First-principles data

## P$\bar{4}$m2 InGaSb$_2$(001) [zincblende (100)]/Pm$\bar{3}$m RbCaF$_3$(100)
r²SCAN+rVV10 results
work of separation W$_{sep}$: 0.50 J m-2
shortest interatomic distance across the interface: 1.99 Å
potential step due to the interface dipole: 1.90 eV

## Pm$\bar{3}$m VTc(100)/I$\bar{4}$2d AgGaSe$_2$(101)
r²SCAN+rVV10 results
remark: this method failed a lab check: work of separation
work of separation W$_{sep}$: 2.65 J m-2

## R$\bar{3}$m RbErO$_2$(10$\bar{1}$4)/P2$_1$/m PbTi$_3$O$_7$(001)
r²SCAN+rVV10 results
work of separation W$_{sep}$: 1.58 J m-2
shortest interatomic distance across the interface: 1.90 Å
potential step due to the interface dipole: -3.55 eV

## Cmc21 ZrGeTe4(010) on Fd-3m Si(100), fit 2
r²SCAN+rVV10 results
work of separation W$_{sep}$: 1.17 J m-2
shortest interatomic distance across the interface: 2.53 Å

## Fd-3m Bi2Ru2O7(111) on Fm-3m Cu(110), fit 4
r²SCAN+rVV10 results
work of separation W$_{sep}$: 1.93 J m-2
shortest interatomic distance across the interface: 1.88 Å

## Pm$\bar{3}$m CsAu(100)/I4mm Pb$_2$ZrTiO$_6$(110) [perovskite (100)]
r²SCAN+rVV10 results
work of separation W$_{sep}$: 0.590 J m-2
shortest interatomic distance across the interface: 2.98 Å
potential step due to the interface dipole: -2.69 eV

## Fm$\bar{3}$m PbS(100)/P4$_1$2$_1$2 TeO$_2$(101)
r²SCAN+rVV10 results
work of separation W$_{sep}$: 0.46 J m-2
shortest interatomic distance across the interface: 2.52 Å
potential step due to the interface dipole: 0.05 eV

## P$\bar{4}$m2 HgCdTe$_2$(100) [zincblende (110)]/P2$_1$/m V$_2$O$_5$(001)
r²SCAN+rVV10 results
work of separation W$_{sep}$: 0.477 J m-2
shortest interatomic distance across the interface: 2.33 Å
potential step due to the interface dipole: -2.14 eV

## P-3m1 MgCl2(0001) on Fm-3m PbTe(100)
r²SCAN+rVV10 results
work of separation W$_{sep}$: 0.220 J m-2
shortest interatomic distance across the interface: 3.84 Å
potential step due to the interface dipole: -0.142 eV

## Cmc2$_1$ SrBi$_2$Ta$_2$O$_9$(100)/P4$_2$/nmc HfO$_2$(001)
r²SCAN+rVV10 results
work of separation W$_{sep}$: 2.10 J m-2
shortest interatomic distance across the interface: 2.07 Å
potential step due to the interface dipole: -0.01 eV

## Fd-3m C(100) on P42/nmc ZrO2(001)
r²SCAN+rVV10 results
work of separation W$_{sep}$: 2.91 J m-2
shortest interatomic distance across the interface: 1.42 Å
potential step due to the interface dipole: 1.27 eV

## Pnma SrGd$_2$O$_4$(001)/R3m InSe(0001)
r²SCAN+rVV10 results
work of separation W$_{sep}$: 0.38 J m-2
shortest interatomic distance across the interface: 2.96 Å
potential step due to the interface dipole: -0.22 eV

## P6$_3$/mmc V$_2$AlC(0001)/Fd$\bar{3}$m LaMg$_2$(111)
r²SCAN+rVV10 results
work of separation W$_{sep}$: 2.70 J m-2
shortest interatomic distance across the interface: 2.37 Å
contact potential difference Φ(V$_2$AlC) − Φ(LaMg$_2$): 1.68 eV

## Fm$\bar{3}$m CaSe(100)/Amm2 La$_4$O$_4$Se$_3$(100)
r²SCAN+rVV10 results
work of separation W$_{sep}$: 0.720 J m-2
shortest interatomic distance across the interface: 2.37 Å
potential step due to the interface dipole: 0.431 eV

## interface between Sb(0001) and HfSiO$_4$(101)
r²SCAN+rVV10 results
remark: this method failed a lab check: a work of adhesion's change between two substrates
work of separation W$_{sep}$: 0.46 J m-2
work of adhesion (capped at twice the metal surface energy): 0.46 J m-2
wetting angle θ: 57 °

## Pnma SrHfO$_3$(001)/F$\bar{4}$3m SiGe(110)
r²SCAN+rVV10 results
work of separation W$_{sep}$: 1.80 J m-2
shortest interatomic distance across the interface: 1.72 Å
potential step due to the interface dipole: -1.63 eV